NiAs-type MgS
functional: RPA@r2SCAN
energy of formation: -1.80 eV per atom
experiment: MgS (Fm-3m): formation enthalpy = -346 kJ/mol, or -1.79 eV/atom (298.15 K)

Mg$_3$HfZn$_4$ (space group I4/mmm, #139)
functional: r²SCAN
wavelength (dip in reflectance): 480 nm
reflectance (dip in reflectance): 56 %